First-principles data

r²SCAN predicts that Au8Ag3 [C2/m] has a volume of 17.4 Å³ per atom.